Compound & Symmetry & System & Functional & Remark & RPBE activation energy for N$_2$ dissociation from the gas phase [eV] \\
\hline
orthorhombic Hf$_2$ZnN & Cmcm & (1 5 0) slab & RPBE & on (150) & 0.00 \\